## ZrAuIn (F-43m), Sn on In's site, in the growth that favours it most
r2SCAN with HSE06 band edges results
remark: Its formation energy is below zero at every Fermi level, so either the crystal takes up this defect in bulk, or a competing phase that would limit it isn't listed
formation energy with the Fermi level at midgap: -0.45 eV

## BaAgAs (P63/mmc), La on Ba's site, in the growth that favours it most
r2SCAN+rVV10 with HSE06 band edges results
formation energy with the Fermi level at midgap: 0.93 eV

## chalcopyrite CdSiP2, Li at the Cd position, in the growth environment that most promotes this defect
r2SCAN with HSE06 band edges results
formation energy with the Fermi level at midgap: 0.26 eV

## C-type Y2O3, vacant Y site, 8a site (0, 0, 0), most favorable growth conditions for the defect
r2SCAN with HSE06 band edges results
formation energy with the Fermi level at midgap: 2.67 eV

## Ga2ZnS4 (No. 111), vacant Zn site, in the growth environment that most promotes this defect
r2SCAN with HSE06 band edges results
remark: further charges may be stable
formation energy with the Fermi level at midgap: 1.12 eV

## Ga2Ca3P4 (No. 15), vacant Ga site, in the growth environment that most promotes this defect
r2SCAN with HSE06 band edges results
remark: further charges may be stable
formation energy with the Fermi level at midgap: 1.55 eV

## ZnBeGe2N4 (I-4), Ge vacancy, site 2d at 0 0.5 0.75, in equilibrium with the phases into which the crystal would decompose
r2SCAN with HSE06 band edges results
remark: further charges may be stable
formation energy with the Fermi level at midgap: 7.17 eV

## Sn2ZnO5 (No. 63), vacant Sn site, in the growth environment that most promotes this defect
r2SCAN with HSE06 band edges results
remark: further charges may be stable
formation energy with the Fermi level at midgap: 5.85 eV

## chalcopyrite InAgSe2, Yb at the Ag position, in the growth environment that most promotes this defect
r2SCAN+rVV10 with HSE06 band edges results
remark: further charges may be stable
formation energy with the Fermi level at midgap: 0.78 eV

## Bi2MgO4 (C2/m), Mg on Bi's site, in the growth that favours it most
r2SCAN with HSE06 band edges results
formation energy with the Fermi level at midgap: 1.28 eV

## ZnCaOS (No. 186), H at an interstitial site, in the growth environment that most promotes this defect
r2SCAN with HSE06 band edges results
formation energy with the Fermi level at midgap: 1.33 eV

## sinnerite (Cu6As4S9), As on the S site, 1a site (0.25, 0.49, 1.01), most favorable growth conditions for the defect
r2SCAN with HSE06 band edges results
formation energy with the Fermi level at midgap: 0.15 eV